DFT results

r2SCAN+SOC gives Al3Li3SiO8 (space group R-3m, no. 166) an energy separation of the spin-split valence bands of 0.00 meV, a VB spin-splitting coefficient α of 0.00 eV Å, an energy separation of the spin-split conduction bands of 0.00 meV and a conduction-band spin-splitting coefficient α of 0.00 eV Å.
r2SCAN+SOC gives HgPbRb2Cl6 (space group R-3, no. 148) an energy separation of the spin-split valence bands of 0.00 meV, a VB spin-splitting coefficient α of 0.00 eV Å, an energy separation of the spin-split conduction bands of 0.00 meV and a conduction-band spin-splitting coefficient α of 0.00 eV Å.
r2SCAN+SOC predicts that RbH2PO2 (space group Pnma, no. 62) has an energy separation of the spin-split valence bands of 0.00 meV, a VB spin-splitting coefficient α of 0.00 eV Å, an energy separation of the spin-split conduction bands of 0.00 meV and a conduction-band spin-splitting coefficient α of 0.00 eV Å.
r2SCAN+SOC gives C7H4N2O2Se (space group P2_1, no. 4) an energy separation of the spin-split valence bands of 0.00 meV and an energy separation of the spin-split conduction bands of 0.00 meV.
r2SCAN+SOC gives Ga5As3S3 (space group Pmm2, no. 25) an energy separation of the spin-split valence bands of 0.00 meV, a VB spin-splitting coefficient α of 0.22 eV Å and an energy separation of the spin-split conduction bands of 0.00 meV.
r2SCAN+SOC predicts that Al3LiFr2F12 (space group R-3m, no. 166) has an energy separation of the spin-split valence bands of 0.00 meV, a VB spin-splitting coefficient α of 0.00 eV Å, an energy separation of the spin-split conduction bands of 0.00 meV and a conduction-band spin-splitting coefficient α of 0.00 eV Å.
r2SCAN+SOC gives Rb2Mg(H2P2O7)2·2H2O (space group P-1, no. 2) an energy separation of the spin-split valence bands of 0.00 meV, a VB spin-splitting coefficient α of 0.00 eV Å, an energy separation of the spin-split conduction bands of 0.00 meV and a conduction-band spin-splitting coefficient α of 0.00 eV Å.
r2SCAN+SOC gives Mo2Cs3O8H (space group C2/m, no. 12) an energy separation of the spin-split valence bands of 0.00 meV, a VB spin-splitting coefficient α of 0.00 eV Å, an energy separation of the spin-split conduction bands of 0.00 meV and a conduction-band spin-splitting coefficient α of 0.00 eV Å.
r2SCAN+SOC predicts that SnMgN2 (space group I-42d, no. 122) has an energy separation of the spin-split valence bands of 0.00 meV and an energy separation of the spin-split conduction bands of 0.00 meV.
r2SCAN+SOC gives In2MgRbCl5 (space group Immm, no. 71) an energy separation of the spin-split valence bands of 0.00 meV, a VB spin-splitting coefficient α of 0.00 eV Å, an energy separation of the spin-split conduction bands of 0.00 meV and a conduction-band spin-splitting coefficient α of 0.00 eV Å.
r2SCAN+SOC predicts that Al5Sb3Te3 (space group Pmm2, no. 25) has an energy separation of the spin-split valence bands of 3 meV, a VB spin-splitting coefficient α of 0.11 eV Å, an energy separation of the spin-split conduction bands of 5 meV and a conduction-band spin-splitting coefficient α of 0.37 eV Å.
r2SCAN+SOC gives IrCoTa2Ge2 (space group Pm, no. 6) an energy separation of the spin-split valence bands of 3 meV, an energy separation of the spin-split conduction bands of 12 meV and a conduction-band spin-splitting coefficient α of 0.22 eV Å.
r2SCAN+SOC gives C16H13NO5S2Se (space group P21) an energy separation of the spin-split valence bands of 0.00 meV and an energy separation of the spin-split conduction bands of 0.00 meV.
r2SCAN+SOC gives Ba3OsO7 (space group P4/mbm) an energy separation of the spin-split valence bands of 0.00 meV, a VB spin-splitting coefficient α of 0.00 eV Å, an energy separation of the spin-split conduction bands of 0.00 meV and a conduction-band spin-splitting coefficient α of 0.00 eV Å.
r2SCAN+SOC gives RbH2ICl8 (space group P-1, no. 2) an energy separation of the spin-split valence bands of 0.00 meV, a VB spin-splitting coefficient α of 0.00 eV Å, an energy separation of the spin-split conduction bands of 0.00 meV and a conduction-band spin-splitting coefficient α of 0.00 eV Å.
r2SCAN+SOC gives C4H12Cl4Se2Te (space group P2_1/c, no. 14) an energy separation of the spin-split valence bands of 0.00 meV, a VB spin-splitting coefficient α of 0.00 eV Å, an energy separation of the spin-split conduction bands of 0.00 meV and a conduction-band spin-splitting coefficient α of 0.00 eV Å.
r2SCAN+SOC predicts that Pb8O13P2 (space group C2/m, no. 12) has an energy separation of the spin-split valence bands of 0.00 meV, a VB spin-splitting coefficient α of 0.00 eV Å, an energy separation of the spin-split conduction bands of 0.00 meV and a conduction-band spin-splitting coefficient α of 0.00 eV Å.
r2SCAN+SOC gives Cs2HfO3 (space group Cmcm) an energy separation of the spin-split valence bands of 0.00 meV, a VB spin-splitting coefficient α of 0.00 eV Å, an energy separation of the spin-split conduction bands of 0.00 meV and a conduction-band spin-splitting coefficient α of 0.00 eV Å.
r2SCAN+SOC gives C14H11KO4 (space group C2/c, no. 15) an energy separation of the spin-split valence bands of 0.00 meV, a VB spin-splitting coefficient α of 0.00 eV Å, an energy separation of the spin-split conduction bands of 0.00 meV and a conduction-band spin-splitting coefficient α of 0.00 eV Å.
r2SCAN+SOC predicts that NaSn2(PO4)3 (space group R-3) has an energy separation of the spin-split valence bands of 0.00 meV, a VB spin-splitting coefficient α of 0.00 eV Å, an energy separation of the spin-split conduction bands of 0.00 meV and a conduction-band spin-splitting coefficient α of 0.00 eV Å.
r2SCAN+SOC gives PtNi3Tl2Se6 (space group P-3m1, no. 164) an energy separation of the spin-split valence bands of 0.00 meV, a VB spin-splitting coefficient α of 0.00 eV Å, an energy separation of the spin-split conduction bands of 0.00 meV and a conduction-band spin-splitting coefficient α of 0.00 eV Å.
r2SCAN+SOC gives Tl2Cs2TeSe2 (space group C2/m, no. 12) an energy separation of the spin-split valence bands of 0.00 meV, a VB spin-splitting coefficient α of 0.00 eV Å, an energy separation of the spin-split conduction bands of 0.00 meV and a conduction-band spin-splitting coefficient α of 0.00 eV Å.
r2SCAN+SOC predicts that Sr2Cs3Br5Cl2 (space group I4/mmm, no. 139) has an energy separation of the spin-split valence bands of 0.00 meV, a VB spin-splitting coefficient α of 0.00 eV Å, an energy separation of the spin-split conduction bands of 0.00 meV and a conduction-band spin-splitting coefficient α of 0.00 eV Å.
r2SCAN+SOC predicts that Rb2CdI2Cl2 (space group Ama2) has an energy separation of the spin-split valence bands of 0.00 meV, an energy separation of the spin-split conduction bands of 0.00 meV and a conduction-band spin-splitting coefficient α of 0.14 eV Å.
r2SCAN+SOC gives PbSn2GeBr8 (space group P2/m) an energy separation of the spin-split valence bands of 0.00 meV, a VB spin-splitting coefficient α of 0.00 eV Å, an energy separation of the spin-split conduction bands of 0.00 meV and a conduction-band spin-splitting coefficient α of 0.00 eV Å.
r2SCAN+SOC gives C18H48GeSi4 (space group R3) an energy separation of the spin-split valence bands of 16 meV and an energy separation of the spin-split conduction bands of 0.00 meV.
r2SCAN+SOC predicts that C12H21CuN2Si (space group P-1, no. 2) has an energy separation of the spin-split valence bands of 0.00 meV, a VB spin-splitting coefficient α of 0.00 eV Å, an energy separation of the spin-split conduction bands of 0.00 meV and a conduction-band spin-splitting coefficient α of 0.00 eV Å.
r2SCAN+SOC gives Na4(SeO4)2·3H2O (space group Fdd2, no. 43) an energy separation of the spin-split valence bands of 2 meV and an energy separation of the spin-split conduction bands of 0.00 meV.
r2SCAN+SOC predicts that ZnCaH4 (space group Cmcm, no. 63) has an energy separation of the spin-split valence bands of 0.00 meV, a VB spin-splitting coefficient α of 0.00 eV Å, an energy separation of the spin-split conduction bands of 0.00 meV and a conduction-band spin-splitting coefficient α of 0.00 eV Å.
r2SCAN+SOC gives NO2BrF4 (space group Pnma, no. 62) an energy separation of the spin-split valence bands of 0.00 meV, a VB spin-splitting coefficient α of 0.00 eV Å, an energy separation of the spin-split conduction bands of 0.00 meV and a conduction-band spin-splitting coefficient α of 0.00 eV Å.
r2SCAN+SOC gives Ca3SrSi2 (space group Pmc2_1, no. 26) an energy separation of the spin-split valence bands of 4 meV, a VB spin-splitting coefficient α of 0.07 eV Å and an energy separation of the spin-split conduction bands of 0.00 meV.
r2SCAN+SOC gives SnZnO3 (space group Pnma, no. 62) an energy separation of the spin-split valence bands of 0.00 meV, a VB spin-splitting coefficient α of 0.00 eV Å, an energy separation of the spin-split conduction bands of 0.00 meV and a conduction-band spin-splitting coefficient α of 0.00 eV Å.